Calculated properties

Q: What does DFT-r2SCAN give for BiPd₄Ca [No. 216]?
A: The DOS at the Fermi level (SOC included) is 0.71 per eV per atom.

Q: What does DFT-r2SCAN give for Sn₄In₃AuBa₂ [No. 115]?
A: The DOS at the Fermi level (SOC included) is 0.32 per eV per atom.